Simulation summary

CH₃O₇PrS (No. 78) by r²SCAN+rVV10 => electrons per atom (filled shells, S 3p) 1.2, band centre from the valence band top (filled shells, S 3p) -6.05 eV, electrons per atom (filled shells, O 2p) 4.8, band centre from the valence band top (filled shells, O 2p) -2.93 eV
F₈NaScSn₂ (No. 2) by r²SCAN+rVV10 => hole mass (at 8° from c) 1.8 m_e, hole mass (at 5° from [1−10]) 3.5 m_e, hole mass (at 19° from [11−1]) 9.2 m_e
AcO₂SeY (No. 99) by r²SCAN => formation energy -3.4 eV per atom
HfO₈TiZr₂ (No. 21) by r²SCAN (remark: without LO-TO splitting) => highest zone-center phonon 820 cm⁻¹
AsFeGa₂S₃ (No. 8) by SevenNet-0 (machine-learned potential) (remark: not the ground state) => lowest optical phonon at the zone centre (negative if imaginary) 53.79 cm⁻¹
CaGe₂Pt₂ (No. 129) by r²SCAN => plasma frequency 4.88 eV, rms Fermi velocity 6.47 ×10⁵ m/s, resistivity times mean free path 13.7 ×10⁻¹⁶ Ω m², lowest plasma frequency 1.85 eV, highest plasma frequency 5.83 eV, resistivity times mean free path along best axis 9.59 ×10⁻¹⁶ Ω m²
HgSe₄Zn₃ (No. 215), temperature: 300, grain: 50 by r²SCAN+rVV10 => lattice thermal conductivity in its best direction at 300 K by the Boltzmann equation in r2SCAN 2.88 W/(m K), mean lattice thermal conductivity with one isotope of each element at 300 K by the Boltzmann equation in r2SCAN 2.94 W/(m K), share of the heat-carrying phonons' scattering that is by four-phonon collisions at 300 K by the Boltzmann equation in r2SCAN 24.0 %, free path beyond which half of the heat is carried at 300 K by the Boltzmann equation in r2SCAN 17.2 nm, lattice thermal conductivity along a at 300 K by the Boltzmann equation in r2SCAN 2.88 W/(m K), lattice thermal conductivity along b at 300 K by the Boltzmann equation in r2SCAN 2.88 W/(m K)
Co₅NbTi₄ (No. 123) by r²SCAN with spin–orbit coupling => orbital moments (spins along c, Nb) -0.010 μB, orbital moments (spins along a, Nb) -0.011 μB
O₈Ti₃W (No. 71) by PET-OMat-S (machine-learned potential) => volume 11 Å³ per atom
Au₂BaSiSn (No. 129) by r²SCAN => width of hyperbolic range 0.00 eV, mean interband ε2 from 800 to 2500 nm 20
monoclinic O₂Zr, (Mg_{Zr}–Hf_{Zr}) defect complex by PBE0 => transition level above valence band (0/-2) 1.73 eV
defect chalcopyrite HgAl2Se4 (I-4), Se on Hg's site by r²SCAN with HSE06 band edges => unpaired electrons (charge +2) 0.00, unpaired electrons (charge +1) 1, unpaired electrons (charge 0) 0.00, unpaired electrons (charge -2) 0.00
Bi₃Ca₂Sn₂ (No. 12) by r²SCAN+rVV10 => field gradient Vzz (Ca) 0.67 ×10²¹ V/m², field gradient's asymmetry (Ca) 0.51, quadrupole coupling size (Ca) 0.660 MHz, highest NQR line (Ca) 0.138 MHz, field gradient Vzz (Sn) 13.4 ×10²¹ V/m², field gradient's asymmetry (Sn) 0.49
SrMgNiZn2 (Imm2) by r²SCAN => reflectance (450 nm) 66 %, reflectance (550 nm) 68 %, reflectance (633 nm) 68 %, reflectance (650 nm) 68 %
Hf₃TaV₈ (No. 156) by r²SCAN => magnetisation 0.21 T, spin polarisation at Fermi level -21 %
Cu₂SeTe₂Zr (No. 12) by HSE06 with spin–orbit coupling => undoped Seebeck coefficient (third, 600 K) -132 μV/K, undoped Seebeck coefficient (third, 900 K) -81 μV/K